DFT results

K₂Na₂Mg₃ZnP₄ (space group Fmm2); DFT (PBEsol); unit cell volume 1070 Å³; number of formula units Z 4
beryllium antimonide BeSb₂ (space group I4₁/amd); DFT (r2SCAN); volume of the unit cell 313.3 Å³; number of formula units Z 4
lutetium barium copper oxide LuBa₂Cu₃O₆ (space group P4/mmm); DFT (r2SCAN); conventional cell volume (12 atoms) 174.3 Å³; volume per atom 14.53 Å³
Ti₃Cu intermetallic (space group Pm3̄m); DFT (r2SCAN); unit cell volume (4 atoms) 62.24 Å³; volume per atom 15.56 Å³
HfSe₂Br₂ (space group C2/m); vdW-DF-C09; cell volume V (Z = 4) 510.5 Å³
V₆Mo₅Pd intermetallic (space group Immm); DFT (r2SCAN); volume of the conventional unit cell 341.5 Å³; number of atoms in the cell 24
Nb₃SnS₇Se (space group P3m1); rVV10; cell volume (Z = 1) 254.4 Å³
LaInZnTe3 (space group P21/m); MACE-MPA-0 (machine-learned potential); unit-cell volume 439.7 Å³; number of formula units Z 2; volume per atom 36.64 Å³